Simulation summary

compound	space group	functional	result
triclinic Ag1 Cl8 H2 Pu1	P-1	r²SCAN+rVV10 shifted to the HSE06 gap	theoretical onset above band gap 0.07 eV; onset of direct absorption at 10 per μm 1.56 eV; efficiency of an ideal solar cell 0.5 μm thick by direct absorption 30.4 %
tetragonal Hf-Co-Zn compound Hf5CoZn4	P4/mmm	r²SCAN+SOC	orbital moments (spins along c, Co) 0.078 μB; orbital moments (spins along a, Co) 0.072 μB